{"formula": "La2Co2Ge", "sg": "R-3m", "xc": "HSE", "cell volume V (hexagonal axes, 15 atoms) [Å³]": 383.8}
{"formula": "Ca2ZrO4", "sg": "I4/mmm", "xc": "GGA-PBEsol", "cell volume V [Å³]": 198.8, "number of formula units Z": 2, "volume per atom [Å³]": 14.20}
{"formula": "Mg₂ZnCd₃SeSTe₄", "sg": "Cm", "xc": "MACE-MPA-0 (machine-learned potential)", "cell volume V [Å³]": 764.1, "number of atoms in the cell": 24}
{"formula": "BaCaZr₂O₆", "sg": "Imm2", "xc": "PET-OMat-S (machine-learned potential)", "cell volume V [Å³]": 285.6, "number of atoms in the cell": 20}
{"formula": "In", "sg": "Im-3m", "xc": "GGA-PBEsol", "cell volume V [Å³]": 51.68, "number of atoms in the cell": 2}
{"formula": "4H-SiC", "xc": "r²SCANh", "cell volume V (Z = 4) [Å³]": 82.16}
{"formula": "otavite (CdCO₃)", "xc": "r²SCAN+D4", "cell volume V (hexagonal axes) [Å³]": 341.7, "number of formula units Z": 6, "volume per atom [Å³]": 11.39}
{"formula": "antiperovskite Mn₃SnN", "xc": "r²SCAN", "cell volume V (Z = 1) [Å³]": 68.25}
{"formula": "Bi₂NiO₄", "sg": "P4/ncc", "xc": "r²SCAN", "cell volume V [Å³]": 408.0, "number of atoms in the cell": 28}
{"formula": "SnF4", "sg": "I4/mmm", "xc": "r²SCAN+D3", "cell volume V (Z = 2) [Å³]": 128.6, "volume per atom [Å³]": 12.86}
{"formula": "AuInSe2", "sg": "P3m1", "xc": "GGA-PBE", "cell volume V (4 atoms) [Å³]": 118.3}
{"formula": "Mo₂Ru₅AlB₂", "sg": "P4/mbm", "xc": "r²SCAN", "cell volume V (Z = 2) [Å³]": 246.8}
{"formula": "Ti₂Ga₃B", "sg": "Imm2", "xc": "r²SCAN", "cell volume V (Z = 2) [Å³]": 169.3}
{"formula": "Zr6CB5", "sg": "P4/mmm", "xc": "r²SCAN", "cell volume V (Z = 1) [Å³]": 173.9}
{"formula": "Ba₂SrSb₂", "sg": "P-3m1", "xc": "r²SCAN", "cell volume V [Å³]": 215.5, "number of formula units Z": 1}
{"formula": "ScSi₂NbO₈", "sg": "I-4m2", "xc": "r²SCAN", "cell volume V [Å³]": 249.8, "number of formula units Z": 2}